Calculated properties

Calculations on HgBeTe2 in Pmc21 with r²SCAN and r²SCAN+rVV10 yield an electronic permittivity of 9.27, an ionic permittivity of 4.33, a refractive index of 3.04, a birefringence of 0.113, a reflectance below the gap of 0.255 and an electronic polarisability of 19.5 Å³ per formula unit.
Calculations on Tl2Sn2Si2O7 in P-3m1, No. 164 with r²SCAN + spin-orbit coupling yield a valence spin splitting of 0.00 meV, a valence spin splitting coefficient α of 0.00 eV Å, a conduction spin splitting of 0.00 meV and a conduction spin splitting coefficient α of 0.00 eV Å.
With r²SCAN, we obtain for the 119Sn Mössbauer spectrum of La2Co2SnC in Immm an isomer shift against CaSnO3 or SnO2 (Sn) of 1.58 mm/s, a quadrupole splitting (Sn) of 0.95 mm/s, a field gradient Vzz (Sn) of -11.5 ×10²¹ V/m² and a field gradient's asymmetry (Sn) of 0.08.
With r²SCAN, we obtain for CaLaNi2Ga4 in Amm2, No. 38 an interband ε2 (3 eV) of 13 and an interband ε2 (5 eV) of 8.1.
With r²SCAN+rVV10, we obtain for Hf (0001)/Al-terminated Ti2AlC (0001) a work of separation of 3.54 J/m², a work of adhesion (at most twice the metal's surface energy) of 3.54 J/m², a contact angle of 51 degrees and a spacing of 2.43 Å.
With MS-PBEl, we obtain for L12 FePd3 in Pm-3m (at 7.5 GPa) a volume of 14 Å³ per atom.
With rVV10, we obtain for C2N2S3 in Pnma a mean electron effective mass of 0.78 electron masses.
Calculations on Co5NiAl2 in I4/mmm with HSE yield a density of states within about 0.4 eV of the Fermi level of 0.316 states/eV per atom, a spin polarisation near the Fermi level of -14.16 %, a shear modulus (Hill average) of 43.14 GPa, a Young's modulus (Hill average) of 118.4 GPa, a highest zone-centre vibration of the computed cell of 357.7 cm⁻¹ and a largest spin moment on one atom of 1.756 μB.
Calculations on CaCu3Mn2Ru2O12 in Pn-3, No. 201 with r²SCAN yield a bulk modulus of 212 GPa.
Calculations on Ag3Sb4Te8 in C2/m with r²SCAN+rVV10 yield a formation energy of -0.1 eV per atom.
Calculations on neodymium oxyhydride in P4/nmm, No. 129 with r²SCAN yield a mean longitudinal polar phonon of 85 meV.
With r²SCAN, we obtain for CaAg4F6 in P1, No. 1 a shear modulus of 9.1 GPa, a Young's modulus of 26.1 GPa, a Poisson ratio of 0.44, a density of 6.16 g/cm³, a hydrostatic bulk modulus of 65.1 GPa and a universal anisotropy index of 9.4.
With PBEsol+DMFT, we obtain for dicobalt boride in I4/mcm, No. 140 (at a pressure of 5 GPa) a largest lasting moment of a d shell in the paramagnet of 0.438 μB, a largest instantaneous moment of a d shell of 1.485 μB and a mass enhancement of the quasiparticles of 1.754.
With r²SCAN+rVV10, we obtain for PdSe4S2Br2 in P-1 an energy above hull of 28 meV/atom, a cohesive energy of 2.85 eV/atom and a density of 4.53 g/cm³.
Calculations on the Rb2Se (110) (Fm-3m)/BaTe2 (112) (I4/mcm) interface with r²SCAN+rVV10 yield a work of separation of 0.44 J/m², a shortest distance across of 3.28 Å and an interface dipole of -1.44 eV.
Calculations on Co4Mn2GaSi in P4/mmm, No. 123 (SL with (m, n) = (1, 1)) with PET-OMat-S (machine-learned potential) yield a formation energy of -0.4 eV per atom.
Calculations on Ba4Sb3O10 in Cm with r²SCAN yield a formation energy of -2.3 eV per atom.
Calculations on Pd2PtSn in F-43m, No. 216 with r²SCAN yield an electrons per atom (filled shells, Sn 5p) of 2.6 and a band centre from the Fermi level (filled shells, Sn 5p) of -4.36 eV.
Calculations on holes in the valence band of HgZnTe2 in Cm, No. 8 with r²SCAN + spin-orbit coupling (remark: The undoped crystal's own electrons and holes change the coefficient by 10 μV/K or more up to 10¹⁸ per cm³ at 600 K and up to 10¹⁹ at 900 K, and the second set's often at heavier doping and lower temperature too. Those values, of which some even have their sign reversed, hang on the gap, and on giving electrons and holes the same relaxation time. r2SCAN usually makes a gap too narrow. HSE06 gives these bands a gap of 0.72 eV) yield a Seebeck coefficient at 600 K (doping 1e+18 per cm³) of 288 μV/K, a Seebeck coefficient at 600 K (doping 1e+19 per cm³) of 327 μV/K, a Seebeck coefficient at 600 K (doping 1e+20 per cm³) of 162 μV/K and a Seebeck coefficient at 600 K (doping 1e+21 per cm³) of 54 μV/K.
Calculations on TlPt2Se3 in P-3m1, No. 164 with HSE yield a calculated least direct gap of 1.13 eV, a calculated band gap with spin-orbit coupling of 0.91 eV and a calculated least direct gap with spin-orbit coupling of 1.04 eV.
Calculations on VWO4 in Pbcn, No. 60 with HSE yield a calculated gap of one spin of 4.38 eV.
With r²SCAN with HSE06 band edges, we obtain for AlIr on amorphous HfO2 (remark: a learned potential made the glass; doubtful) a hole barrier of 3.941 eV.
With r²SCAN, we obtain for Sr6La3Cu3Ti3O20 in Cm a mean field temperature of 629 K, a Curie Weiss temperature of -449 K, a magnon bandwidth of 432 meV and a fastest magnon speed of 170 km/s.
Calculations on Fe2Pd8Au in Immm, No. 71 with r²SCAN yield a magnetisation of 0.63 T and a spin polarisation at Fermi level of -47 %.